Calculated properties

| Compound | Space group | Theory | Energy width ΔE of the hyperbolic window [eV] | Average imaginary part of the interband relative permittivity (800–2500 nm) |
|---|---|---|---|---|
| Y6Ag5 | Immm | r²SCAN | 0.00 | 36 |
| monoclinic V$_{5}$Pt | C2/m | r²SCAN | 0.00 | 57 |
| monoclinic Sc$_{4}$As$_{2}$SeS | P2/m | r²SCAN | 0.00 | 2.1 |
| tetragonal CaZrIr$_{2}$ | P4/mmm | r²SCAN | 0.00 | 39 |
| tetragonal Ca$_{2}$NiCu$_{4}$Ga$_{3}$ | P$\bar{4}$m2 | r²SCAN | 0.00 | 35 |
| monoclinic V$_{2}$W$_{3}$Mo | C2/m | r²SCAN | 0.00 | 40 |
| tetragonal Ca$_{2}$PdPt$_{3}$Sb$_{4}$ | P$\bar{4}$m2 | r²SCAN | 0.00 | 33 |
| Ag4ZnGa4 | I4/mmm | r²SCAN | 0.00 | 78 |
| hexagonal SrMgZn$_{2}$ | P6$_{3}$/mmc | r²SCAN | 0.00 | 30 |
| tetragonal ZrCu$_{4}$Al$_{8}$ | I4/mmm | r²SCAN | 0.00 | 57 |
| tetragonal Ni$_{5}$AlP | P4/mmm | r²SCAN | 0.00 | 50 |
| orthorhombic Ba$_{3}$Ag$_{9}$Ga$_{2}$ | Immm | r²SCAN | 0.00 | 42 |
| monoclinic Sr$_{6}$P$_{2}$ON | C2/m | r2SCAN+rVV10 | 0.00 | 3.5 |
| orthorhombic La$_{2}$SnSi$_{2}$ | Cmmm | r²SCAN | 0.00 | 29 |
| CaZrCu2 | P4/mmm | r²SCAN | 0.00 | 26 |
| orthorhombic Mg$_{2}$HfIn$_{3}$ | Cmmm | r²SCAN | 0.00 | 34 |
| orthorhombic PtGeTe | Pmn2$_{1}$ | r²SCAN | 0.02 | 8.3 |
| tetragonal SrYAu | P4/nmm | r²SCAN | 0.00 | 18 |
| orthorhombic Ca$_{2}$Ag$_{5}$Al$_{4}$ | Fmmm | r²SCAN | 0.00 | 47 |
| orthorhombic Zr$_{3}$PdC | Cmcm | r²SCAN | 0.00 | 39 |
| tetragonal Mg$_{4}$IrGa | I4/mcm | r²SCAN | 0.00 | 34 |
| rhombohedral Ca$_{2}$LaPd$_{9}$ | R$\bar{3}$m | r²SCAN | 0.00 | 37 |
| rhombohedral Li$_{8}$HgGa$_{2}$ | R$\bar{3}$m | r²SCAN | 0.00 | 30 |
| tetragonal La$_{2}$ScPt$_{4}$Zn$_{3}$ | P$\bar{4}$m2 | r²SCAN | 0.00 | 43 |